First-principles data

Task: estimate the r²SCAN+rVV10 result for LiBeB5As in C2/m.
Answer: conventional cell volume (64 atoms) 601.0 Å³

Q: What does HSE06+D3 give for CdGa4As4S in R3m?
A: The conventional cell volume (hexagonal axes) is 674.7 Å³ and the number of atoms in the cell is 30.